[GGA-PBEsol] strontium magnesium fluoride (SrMgF₄) (#4): unit-cell volume = 950.4 Å³, number of atoms in the cell = 72
[r²SCAN] europium hafnium oxide (EuHfO₃) (#167): volume of the unit cell (hexagonal axes) = 407.4 Å³, number of formula units Z = 6
[r²SCAN] B₄CMoTi₂ (#187): volume of the conventional unit cell (Z = 4) = 285.8 Å³, volume per atom = 8.930 Å³
[HSE06] Zn2NF (Pna21): cell volume (Z = 4) = 218.4 Å³
[GGA-PBEsol] samarium manganese cobalt silicide (SmMnCoSi₂) (#119): unit cell volume = 151.6 Å³, number of formula units Z = 2
[r²SCAN] B₈P₅Sb₃ (#6): cell volume (16 atoms) = 222.2 Å³
[PBE+D3(BJ)] W2MoS3Se3 (Cm): conventional cell volume = 334.5 Å³, number of formula units Z = 2
[HISS] Ta2NbPt3Al6 (Cmmm): volume of the unit cell = 368.5 Å³, number of atoms in the cell = 24, volume per atom = 15.35 Å³
[vdW-DF3-opt2] HfAl₅ intermetallic (#65): volume of the unit cell (12 atoms) = 205.1 Å³
[GGA-PBEsol] scandium tantalum phosphide (ScTaP₂) (#164): cell volume = 135.6 Å³, number of formula units Z = 2, volume per atom = 16.96 Å³
[r²SCAN] lanthanum indium zirconium telluride (La₃In₃ZrTe₈) (#166): volume of the conventional unit cell (hexagonal axes, Z = 3) = 1704 Å³
[PET-OMat-S (machine-learned potential)] Cd₃MgSTe₃ (#160): cell volume (hexagonal axes) = 796.5 Å³, number of formula units Z = 3
[GGA-PBEsol] ordered Cd₀.₅Hg₀.₅Se (#156): unit cell volume (8 atoms) = 228.6 Å³
[r²SCAN] RuRh2Ga3 (P4/mmm): cell volume V = 80.91 Å³, number of atoms in the cell = 6, volume per atom = 13.49 Å³
[HSE06] cesium potassium palladium hydride (CsKPdH₆) (#216): unit-cell volume (Z = 4) = 658.8 Å³
[GGA-PBEsol] AlCo intermetallic (#123): unit cell volume (Z = 1) = 22.48 Å³
[r²SCAN+SOC] Ta6CN2 (P312): unit cell volume (Z = 1) = 120.6 Å³
[r²SCAN] Ag3B2 (P-1): cell volume V (Z = 16) = 1066 Å³, volume per atom = 13.33 Å³
[r²SCAN+rVV10] AsSe₂ (#12): volume of the conventional unit cell (24 atoms) = 596.4 Å³, volume per atom = 24.85 Å³
[r²SCAN] Re3OsN (P-3m1): unit cell volume = 125.9 Å³, number of atoms in the cell = 10, volume per atom = 12.59 Å³
[r²SCAN] zirconium titanium antimonide (ZrTi₂Sb) (#63): unit-cell volume (16 atoms) = 320.0 Å³, volume per atom = 20.00 Å³
[HSE06] calcium zirconium niobium boride (CaZrNb₂B₈) (#71): unit-cell volume = 236.8 Å³, number of formula units Z = 2
[r²SCAN] Nb4Cr2Ga3C3 (C2/c): volume of the conventional unit cell = 651.4 Å³, number of formula units Z = 4, volume per atom = 13.57 Å³
[SOGGA] PbSSeSn (#160): unit cell volume (hexagonal axes, 24 atoms) = 613.6 Å³, volume per atom = 25.57 Å³